First-principles data

ScPdB in P-62m by DFT-r2SCAN -> magnetic moment 0.00 μB per atom
PbCdSn2Te4 in Imma by PET-OMat-S (machine-learned potential) -> minimum optical phonon frequency ω_min at the Γ point (imaginary modes negative) 13.40 cm-1
Tm2MoO6 in C2/c by DFT-r2SCAN -> EFG Vzz (Mo) 9.48 ×10²¹ V/m², EFG asymmetry parameter η at the Mo site 0.89, magnitude of the Mo quadrupole coupling constant 5.04 MHz, highest-frequency Mo NQR line 1.36 MHz
SrTaP2O8 in C2/m, +2% biaxial strain in the (001) plane by PET-OMAD-S (machine-learned potential) -> minimum optical phonon frequency ω_min at the Γ point (imaginary modes negative) 55.66 cm-1
Fe8Al2Si in C2/m, (001) surface, 15.8 Å film by DFT-PBEsol -> density of states within about 0.2 eV of the Fermi energy 0.999 states/eV per atom, degree of spin polarisation around EF 16.94 %, maximum spin magnetic moment on a single atom 2.548 Bohr magnetons
Rh6AuIn5 in Cmmm by DFT-r2SCAN -> resistivity × MFP, worst axis 24.8 ×10⁻¹⁶ Ω m²
Hf4FeNiP2 in Pm by DFT-r2SCAN -> elastic constant C44 129 GPa, elastic constant C55 92.4 GPa, elastic constant C66 112 GPa, elastic constant C15 -9.2 GPa, elastic constant C25 9.4 GPa, elastic constant C35 -11.0 GPa
barium fluorogermanate (BaGeF6) in R-3m, O incorporated on the F sublattice by DFT-HSE06 -> (+2/+1) defect level above the top of the valence band 0.58 eV, (+2/+1) defect level below the bottom of the conduction band 7.99 eV, (+1/0) defect level above the top of the valence band 1.56 eV, (+1/0) defect level below the bottom of the conduction band 7.01 eV, (0/-1) defect level above the top of the valence band 4.30 eV, (0/-1) defect level below the bottom of the conduction band 4.26 eV
Ti6IrGe2 in P-62m, neutral Ti vacancy defect (13-fold site), 27-atom cell, from the pure elements by r²SCAN+D3(BJ) -> formation energy 3.19 eV
YAu2Ge in Cmcm by DFT-r2SCAN -> mean atoms-in-molecules (AIM) charge on Y 1.83 e, mean atoms-in-molecules (AIM) charge on Au -0.85 e, mean atoms-in-molecules (AIM) charge on Ge -0.13 e
Ta4W3Mo in Pmmm by DFT-r2SCAN -> Ta 5d PDOS at EF (states/eV/Ta atom) 0.51, W 5d PDOS at EF (states/eV/W atom) 0.82, Mo 4d PDOS at EF (states/eV/Mo atom) 0.77
FeCo4 in C2/m by DFT-r2SCAN -> interband part of Im ε(ω) at a photon energy of 3 eV 18, interband part of Im ε(ω) at a photon energy of 5 eV 4.7